Simulation summary

sphalerite (zinc(II) sulfide), (001) in-plane biaxial strain of -0.8% / PBEsol on HSE06 bands with spin–orbit coupling / electron mobility at 300 K (mean over directions) 466.6 cm²/(V s) / electron mobility at 300 K (in the strained plane, on average) 463.8 cm²/(V s) / electron mobility at 300 K (normal to the strained plane) 472.4 cm²/(V s) / hole mobility at 300 K (mean over directions) 53.52 cm²/(V s) / hole mobility at 300 K (in the strained plane, on average) 55.19 cm²/(V s) / hole mobility at 300 K (normal to the strained plane) 50.18 cm²/(V s); vs expt.: unstrained ZnS (zincblende, F-43m): electron mobility = 140 cm²/(V s) (293 K); unstrained ZnS (β, zincblende, F-43m): hole mobility = 10 cm²/(V s)